[PET-OMat-S (machine-learned potential)] CCoMgNi2 [P4/mmm, tetragonal]: elastic constant C44 = 69.62 GPa, Poisson's ratio (Hill) = 0.310, longitudinal sound speed in the polycrystalline material = 6.664 km/s, transverse elastic wave velocity in the polycrystal = 3.494 km/s, θD from elastic constants = 524.3 K
[PET-OMat-S (machine-learned potential)] Ti4GaSiC2 [P-6m2]: elastic constant C44 = 113.2 GPa, Poisson's ratio (Hill) = 0.206, longitudinal sound speed in the polycrystalline material = 7.654 km/s, transverse elastic wave velocity in the polycrystal = 4.659 km/s, θD from elastic constants = 645.2 K
[DFT (PBEsol)] HfNiCuIn [F-43m]: elastic constant C44 = 86.85 GPa, Poisson's ratio (Hill) = 0.328, longitudinal sound speed in the polycrystalline material = 4.510 km/s, transverse elastic wave velocity in the polycrystal = 2.282 km/s, θD from elastic constants = 307.2 K
[PET-OMat-S (machine-learned potential)] MoPdTiZr [P4mm, tetragonal]: elastic constant C44 = 33.62 GPa, Poisson's ratio (Hill) = 0.369, longitudinal sound speed in the polycrystalline material = 4.967 km/s, transverse elastic wave velocity in the polycrystal = 2.265 km/s, θD from elastic constants = 294.0 K
[DFT (r2SCAN)] HI2K [R-3m, rhombohedral]: elastic constant C44 = 0.55 GPa
[PET-OMat-S (machine-learned potential)] MgPtPd2 [P4/mmm]: elastic constant C44 = 77.56 GPa, Poisson's ratio (Hill) = 0.365, longitudinal sound speed in the polycrystalline material = 4.157 km/s, transverse elastic wave velocity in the polycrystal = 1.915 km/s, θD from elastic constants = 257.2 K
[PET-OMat-S (machine-learned potential)] In3Sr [R-3m, rhombohedral] (remark: doubtful: it relaxed to a cell whose proportions differ from the given one's by over 8%): elastic constant C44 = 12.96 GPa, Poisson's ratio (Hill) = 0.362, longitudinal sound speed in the polycrystalline material = 2.594 km/s, transverse elastic wave velocity in the polycrystal = 1.206 km/s, θD from elastic constants = 128.7 K
[PET-MAD-S 1.6 (machine-learned potential)] AgHg2InTe4 [I-42m, tetragonal]: elastic constant C44 = 14.14 GPa, highest zone-center phonon frequency of the computed cell = 156.8 cm^-1, Poisson's ratio (Hill) = 0.395, longitudinal sound speed in the polycrystalline material = 2.777 km/s, transverse elastic wave velocity in the polycrystal = 1.157 km/s, θD from elastic constants = 119.3 K